Computed values

We ran r2SCAN meta-GGA on the YSb–Ge(111) interface and found that its interface energy is 0.47 J/m².
When ScAs on AlP(001) is calculated with r2SCAN meta-GGA, the interface energy is 1.12 J/m².
We ran r2SCAN meta-GGA on the Hf2Cu–AlN(10-10) interface and found that its interface energy is 1.21 J/m².
We ran r2SCAN meta-GGA on the ScNi2Ga–InGaP2(110) interface and found that its interface energy is -0.07 J/m².